Calculated properties

1. PuZn2 in Fd-3m, cubic: PET-OMat-S (machine-learned potential) heat of formation -0.23 eV atom⁻¹
2. Sr2TmMoO6 in C2/m: r2SCAN+U m_h* along b 4.2 mₑ, effective hole mass along a direction tilted 10° from the c axis 5.4 mₑ, hole mass 10° off the bc-plane normal 30 mₑ
3. NiSnSb in Pmn21, orthorhombic: r2SCAN (remark: metallic, and in good metals electrons carry most of the heat) bulk-to-shear modulus ratio 2.88, longitudinal sound velocity 4.06 km/s, transverse elastic wave velocity v_t 1.98 km/s, average elastic wave velocity v_m 2.22 km/s, Debye temperature T_D 241 K, minimum lattice contribution to the thermal conductivity 0.59 W/(m·K)
4. MnRhTe in F-43m, cubic: r2SCAN wavenumber of the lowest-lying optical phonon at the Brillouin zone centre (negative if imaginary) 162.9 1/cm
5. SrNiZn11 in C2/m, monoclinic: r2SCAN EFG V_zz (Sr) 2.71 ×10²¹ V/m², electric field gradient asymmetry η at the strontium nucleus 0.87, magnitude of the Sr quadrupole coupling constant 20.0 MHz, highest pure quadrupole resonance frequency of strontium 3.12 MHz, EFG V_zz (Ni) -1.00 ×10²¹ V/m², electric field gradient asymmetry η at the nickel nucleus 0.21
6. Pd7Zn in Fm-3m, cubic: r2SCAN DOS(E_F) 1.36 per eV per atom
7. Mg3V2O8 (magnesium orthovanadate) in R-3m, rhombohedral, H in an interstitial position: HSE06 transition level ε(+/0) measured from the VBM 2.71 eV, transition level ε(+/0) measured down from the CBM 2.26 eV
8. WRh3/GaN(0001) stack: r2SCAN with HSE06 band edges (remark: this method failed its lab check) n-type barrier height 1.60 eV, p-type barrier height 1.55 eV
9. Sc4Rh3Pt in R-3m, rhombohedral: r2SCAN heat of formation -1.12 eV atom⁻¹
10. In2Ga3AlP2As4 in P1: HSE06 In–neighbour distance averaged over the 4 closest atoms 2.599 angstrom
11. Ag2CuTaTe4 in P-42m, at 3 GPa: r2SCAN (remark: without LO-TO splitting) highest phonon wavenumber at q = 0 (without LO–TO splitting) 215 1/cm
12. Na2CeGeTe4 in P2/m, monoclinic: r2SCAN+rVV10 conduction-band effective mass 28.00 mₑ
13. Ag2SnSe2S in Cmc21, orthorhombic, Al substitutional on Sn, in the growth that favours it most: r2SCAN+rVV10 with HSE06 band edges E_f(q = 0, E_F = E_VBM) 0.81 eV, E_f(q = -1, E_F = E_VBM) 1.00 eV
14. Si2Se3 in Cm: r2SCAN+rVV10 total magnetic moment per atom 0.00 Bohr magnetons per atom
15. BaAg5(0001) (P6/mmm)/Ba3MgNb2O9(0001) (P-3m1) junction: r2SCAN+rVV10 (remark: this method failed a lab check: work of separation) work of separation 1.34 J/m2
16. Y2RhIrGa in Imm2: r2SCAN n(Ga 4s) per atom summed over filled states 1.2, gallium 4s band centre (filled states only, Fermi level at zero) -7.18 eV, n(Ga 4p) per atom summed over filled states 2.2, gallium 4p band centre (filled states only, Fermi level at zero) -3.23 eV
17. ZnAsInS4 in Imma, orthorhombic: PET-MAD-S 1.6+D3(BJ) (machine-learned potential) heat of formation -0.63 eV atom⁻¹
18. La2Rh2Ag in P2/m, +1.2% biaxial strain in the (001) plane: r2SCAN density of states within about 0.2 eV of the Fermi energy 0.550 states/eV per atom, total energy per atom referenced to zero strain 3.448 meV/atom, avg. in-plane stress (+ = tension) 1.647 GPa
19. TaMnCoGa in F-43m: r2SCAN cell volume per atom 12.8 Å3/atom
20. Sc3Fe4P4 in Immm, orthorhombic: r2SCAN fractional change in magnetic moment per fractional change in volume 1.97, bulk modulus under hydrostatic loading 95.6 GPa
21. CuIrTeO6 in P-31c, trigonal: r2SCAN magnetic ordering (Curie) temperature 346 K, mean-field transition temperature T_MF 472 K, T_CW 471 K, bandwidth of spin-wave excitations 336 meV
22. C8H16CoO12 in P-1: r2SCAN+U+rVV10 hull distance 83 meV/atom, calculated density 1.85 g/cm³
23. Cu6AlSi in Pmm2, orthorhombic: r2SCAN single-crystal elastic constant C11 290 GPa, single-crystal elastic constant C12 104 GPa, single-crystal elastic constant C13 103 GPa, single-crystal elastic constant C22 229 GPa, single-crystal elastic constant C23 121 GPa, single-crystal elastic constant C33 245 GPa
24. CdZn3S3Se in Cm, monoclinic: r2SCAN+SOC conduction-band effective mass 0.17 mₑ